compound  symmetry  case  method  remark  result
Ba2YWO6  P42/m  -  r2SCAN+U  -  other spins edge below the valence band top 2.34 eV; other spins edge above the conduction band bottom 0.43 eV
Ca3Ni3Al  Cmcm, orthorhombic  -  r²SCAN  -  density 3.83 g/cm³; energy above competing phases 40 meV/atom; cohesive energy 3.62 eV/atom; states at Fermi level 0.51 per eV per atom
ScSbO4  Cmmm, orthorhombic  -  RS-DDH  -  calculated band gap 3.87 eV
MgNi3B2  P6/mmm, hexagonal  -  r²SCAN  -  bulk modulus 201 GPa
K4Pa3PuTe8  R-3m  -  r2SCAN+rVV10  -  sizes of spin moments (with spin-orbit coupling, Pa) 1.34 μB; sizes of spin moments (with spin-orbit coupling, Pu) 5.04 μB; net spin moment (with spin-orbit coupling) 10.62 μB per formula unit
ThFe4P12  Im-3  holes  r2SCAN + spin-orbit coupling  The undoped crystal's own electrons and holes change the coefficient by 10 μV/K or more up to 10¹⁸ per cm³ at 900 K, and the second set's often at heavier doping and lower temperature too. Those values hang on the gap, and on giving electrons and holes the same relaxation time. r2SCAN usually makes a gap too narrow. HSE06 gives these bands a gap of 1.05 eV  Seebeck coefficient at 300 K (doping 1e+18 per cm³) 342 μV/K; Seebeck coefficient at 300 K (doping 1e+19 per cm³) 160 μV/K; Seebeck coefficient at 300 K (doping 1e+20 per cm³) 48 μV/K
Ag6Zn2Ga3  R-3m, rhombohedral  -  r²SCAN  -  field gradient Vzz (Zn) -2.93 ×10²¹ V/m²; field gradient's asymmetry (Zn) 0.00; quadrupole coupling size (Zn) 8.63 MHz; highest NQR line (Zn) 2.59 MHz
PtS2  R-3m  S vacancy  r2SCAN+rVV10 with HSE06 band edges  -  zero phonon line (hole capture at charge -1) 1.34 eV; relaxation energy (hole capture at charge -1) 0.20 eV; mean phonon energy (hole capture at charge -1) 28 meV; lower bound on the Huang Rhys factor (hole capture at charge -1) 7.2; classical barrier to nonradiative capture (hole capture at charge -1) 1.61 eV; emission peak if radiative (hole capture at charge -1) 1.14 eV
TiTa4Nb4  I4/mmm  -  r²SCAN  -  sizes of spin moments (with spin-orbit coupling, Ti) 0.59 μB
V2CrRh  P4/mmm  -  r²SCAN  -  magnetisation 0.23 T; spin polarisation at Fermi level 79 %
Zr2Ni3Ge  P63/mmc, hexagonal  -  r²SCAN  -  interband ε2 (0.5 eV) 82; interband ε2 (0.75 eV) 56; interband ε2 (1 eV) 50; interband ε2 (1.25 eV) 29; interband ε2 (1.5 eV) 31; interband ε2 (2 eV) 25
RbTl2NpF8  I-4m2, tetragonal  -  r²SCAN  -  nearest neighbours (Np–F) 2.19 Å; nearest neighbours (Rb–F) 2.82 Å; nearest neighbours (Tl–F) 2.82 Å
RbZnAlAs2  Cmme, orthorhombic  -  r2SCAN+rVV10  -  nearest neighbours (Zn–As) 2.31 Å; nearest neighbours (Al–As) 2.51 Å; nearest neighbours (Rb–As) 3.57 Å
Nb7Rh6  R-3m, rhombohedral  (10-11) slab, 13.3 Å film  r²SCAN  -  work function 4.21 eV
IrRh2Co4  C2/m, monoclinic  (100) slab, 8.5 Å film  HSE06  -  density of states within about 0.2 eV of the Fermi level 0.374 states/eV per atom; spin polarisation near the Fermi level -30.35 %; largest spin moment on one atom 2.355 μB
U2Os2Zn  Immm, orthorhombic  -  r²SCAN  -  states at the Fermi level 1.34 per eV per atom